According to DFT-r2SCAN, B4 C4 Nb7(001) surface (space group Immm) has a surface energy per unit area of 1.54 J/m2.
According to r²SCAN+U, MnNb2O6 (space group Pbcn) (at 600 K) has a frequency at which the normalised accumulated lattice thermal conductivity reaches 50% of 69 cm^-1 and a frequency at which the normalised accumulated lattice thermal conductivity reaches 90% of 223 cm^-1.
At the DFT-HSE06 level, Pb2H2Cl4 (space group P21/c) (remark: doubtful: it includes the strain energy of another functional's geometry) shows a ΔEf of -0.57 eV per atom.
According to r²SCAN+rVV10, cubic CoSi2(111) on top of monoclinic Pd7Se2(100), coincidence cell 4 has a work of separation of 3.31 J/m2, a shortest interatomic distance across the interface of 2.27 Å and a contact potential difference V_CPD of -0.0192 eV.
At the DFT-HSE06 level, PdNb2Te6 (space group C2/m) (-4.5% uniaxial strain along [010]) shows a N(E) within ~0.2 eV of EF of 0.155 states/eV per atom.
At the DFT-r2SCAN level, Ir4 Sc1 Sn6 (space group I-42m) shows a Sc 3d electron count per atom (filled states) of 1.6, a normalized first moment of the occupied Sc 3d projected density of states about EF of -2.34 eV, an Ir 5d electron count per atom (filled states) of 8.2, a normalized first moment of the occupied Ir 5d projected density of states about EF of -3.41 eV, a Sn 5s electron count per atom (filled states) of 1.4 and a normalized first moment of the occupied Sn 5s projected density of states about EF of -8.32 eV.
At the r²SCAN+rVV10 level, P21/c As2S3(010) on R-3c Ba3W2O9(01-12) shows a work of separation of 0.35 J/m2, a shortest interatomic distance across the interface of 2.63 Å and an interface dipole potential step ΔV of -0.03 eV.
According to PET-OMat-S (machine-learned potential), Al2 Cr1 Mn1 (space group P4/mmm) has a ΔEf of -0.13 eV per atom.
At the DFT-HSE06 level, a F interstitial in amorphous Si33.33O66.67 (remark: this method missed its lab check; a learned potential made the glass; HSE06 spreads holes too much in silica) shows a site-to-site standard deviation of the vertical transition level (-1 → 0) relative to the valence band maximum of 0.05 eV.
At the r²SCAN+rVV10 with HSE06 band edges level, a Zr-for-In substitution in zinc-blende InAs (defect formation energy minimized over growth conditions) (remark: further charges may be stable) shows an E_form (EF at midgap) of 1.38 eV.
At the DFT-r2SCAN level, SrTmIO6 (space group P-31c) shows an effective mass of electrons of 0.71 mₑ.
According to DFT-r2SCAN, K2NiF4-type Rb2ZnF4 has a frequency of the lowest Γ-point optical mode (negative values denote imaginary frequencies) of 78.79 cm^-1, an average high-frequency dielectric constant of 2.204, a static refractive index n(0) averaged over directions of 1.484 and a linear birefringence (e-ray index minus o-ray index) of -0.009.
At the r²SCAN with spin–orbit coupling level, n-type carriers in N3 P1 Zn2 (space group Cmc21) shows a Seebeck coefficient (1e+18 cm⁻³ doping, 300 K) of -352 μV/K, a Seebeck coefficient (1e+19 cm⁻³ doping, 300 K) of -167 μV/K and a Seebeck coefficient (1e+20 cm⁻³ doping, 300 K) of -48 μV/K.
According to DFT-r2SCAN, Ag3 F3 I1 (space group C2/m) has an imaginary part of the dielectric constant due to interband transitions at 0.5 eV of 13, an imaginary part of the dielectric constant due to interband transitions at 0.75 eV of 6.1, an imaginary part of the dielectric constant due to interband transitions at 1 eV of 3.1, an imaginary part of the dielectric constant due to interband transitions at 1.25 eV of 3.6, an imaginary part of the dielectric constant due to interband transitions at 1.5 eV of 2.0 and an imaginary part of the dielectric constant due to interband transitions at 2 eV of 3.3.
At the DFT-r2SCAN level, O6 Rh2 U1 (space group P42/mnm) shows a stiffness coefficient c11 of 253 GPa, a stiffness coefficient c12 of 209 GPa, a stiffness coefficient c13 of 183 GPa, a stiffness coefficient c33 of 382 GPa, a stiffness coefficient c44 of 59.7 GPa and a stiffness coefficient c66 of 179 GPa.
At the r²SCAN+rVV10 level, Cl6 Pb1 Rb1 Sc1 (space group P-31c) shows a DOS effective mass md* of the conduction band of 35 mₑ, an effective conduction band density of states (300 K) of 5.3e+21 cm^-3, an energy difference between the first and second conduction bands of 0.00 eV, a hole eff. mass of 14 mₑ, a density of states effective mass of holes of 20 mₑ and a 300 K effective density of valence-band states NV of 2.3e+21 cm^-3.
According to DFT-PBEsol, Al3 As3 In2 P2 (space group Imm2) has a frequency of the lowest Γ-point optical mode (negative values denote imaginary frequencies) of 52.25 cm^-1.
At the DFT-r2SCAN level, As1 Ca2 N1 Zn1 (space group P21/m) shows a B/G of 1.57, a speed of sound (longitudinal) of 5.51 km s⁻¹, a transverse elastic wave velocity vt of 3.23 km s⁻¹, a vm of 3.58 km s⁻¹, a θ_Debye of 396 K and a minimum lattice contribution to the thermal conductivity of 0.92 W/(m·K).
According to r²SCAN+U, Cd1 F6 Li2 Mn1 (space group R3) has a convex hull distance ΔE_hull of 34 meV per atom and a ρ_calc of 4.33 g/cm3.
According to DFT-r2SCAN, Cu1 Hf2 Rh1 (space group P4/mmm) has a Re(ε) at 633 nm of -5.6 and an imaginary part of the relative permittivity at 633 nm of 13.
At the DFT-r2SCAN level, SrZn2InAl (space group I4mm) shows a Re(ε) at 633 nm of -3.1 and an imaginary part of the relative permittivity at 633 nm of 24.
According to Boltzmann equation in r²SCAN+rVV10, Cd1 Mg2 Se4 Zn1 (space group I-42m) has a wave-like tunneling fraction of the lattice thermal conductivity at 300 K from the Boltzmann transport equation with r2SCAN of 1.30 %, a κL,max/κL,min at 300 K (r2SCAN, BTE) of 1.21, a smallest eigenvalue of the κL tensor at 300 K (r2SCAN-BTE) of 6.27 W/(m·K), a mean relative spectral width of the phonon modes at 300 K from Boltzmann transport theory at the r²SCAN level of 0.92 % and a mean phonon thermal conductivity κph at 300 K calculated using r2SCAN with van der Waals corrections of 7.16 W/(m·K).
At the DFT-r2SCAN level, YMg3P3 (space group P63/mmc) shows a principal EFG component Vzz at the Y site of 0.91 ×10²¹ V/m² and an asymmetry parameter of the electric field gradient at Y of 0.00.
At the r²SCAN+rVV10 level, Rb3 S8 Sn1 Y3 (space group R-3m) shows an average QTAIM atomic volume of Rb of 27.7 Å^3, an average QTAIM atomic volume of Y of 14.5 Å^3, an average QTAIM atomic volume of Sn of 15.1 Å^3 and an average QTAIM atomic volume of S of 33.0 Å^3.
According to DFT-r2SCAN, CdHgSeTe (space group R3m) has a V/N of 32.3 Å³ per atom.
At the DFT-r2SCAN level, Al3 Rh1 Ti2 (space group P3m1) shows a phonon contribution to the basal-plane electrical resistivity at 300 K of 27.46 uOhm cm, a ρph(300 K) along c of 228.8 uOhm cm, a λe-ph of 0.344 and an electron MFP at 300 K of 6.003 nm.
According to DFT-r2SCAN, Bi1 Sn1 Ti6 (space group Pm-3) has a saturation magnetisation μ_0M_s of 0.48 T and a degree of spin polarisation at the Fermi energy of -40 %.
At the HSE06 with spin–orbit coupling level, n-type carriers in Ag2 Ba1 S2 Se2 Si1 (space group C2) shows a highest power factor normalised by the relaxation time at 300 K with a Seebeck coefficient of magnitude no less than 100 microvolts per K of 2.2 ×10¹⁰ W/(m K² s) and a highest power factor normalised by the relaxation time at 600 K with a Seebeck coefficient of magnitude no less than 100 microvolts per K of 8.4 ×10¹⁰ W/(m K² s).
At the r²SCAN with HSE06 band edges level, a Pr-for-K substitution in H3 K1 O8 Se2 (space group P21/c) (at the chemical potentials of the host's decomposition phases) (remark: further charges may be stable) shows an E_form (EF at midgap) of 2.27 eV.
According to DFT-r2SCAN, the (21-30) surface of PbCdUO6 (space group P312) (remark: may be polar) has a surface energy per unit area of 1.01 J/m2.
According to r²SCAN+rVV10, Ba2 Ge1 Se2 Te2 (space group P21/m) has a ΔEf of -1.45 eV per atom.
According to DFT-r2SCAN, As10 Ru4 Sb2 Th1 (space group C2/m) has an incompressibility of 131 GPa.